Simulation summary

r2SCAN+rVV10 predicts that Tl4SIF (No. 11) has a volume of the unit cell of 414.8 Å³ and a number of atoms in the cell of 14.
mBEEF gives Al4NAs3 (No. 38) a conventional cell volume (16 atoms) of 305.9 Å³.
r2SCAN predicts that NiAs-type NiTe has a cell volume V (Z = 2) of 73.02 Å³.
r2SCAN predicts that GaAl2Sb3 (No. 44) has a volume of the conventional unit cell of 352.0 Å³ and a number of formula units Z of 2.
r2SCAN gives KNi5SiAs2 (No. 123) a unit cell volume (Z = 1) of 137.5 Å³.
rigid-ion Morse (force field) gives MgZnAl4O8 (No. 8) a unit cell volume of 268.3 Å³ and a number of atoms in the cell of 28.
r2SCAN gives KAgC2 (No. 123) a unit-cell volume of 95.76 Å³ and a number of atoms in the cell of 4.
PBE predicts that Ba2HfZrS3O3 (No. 65) has a unit cell volume (Z = 2) of 408.1 Å³.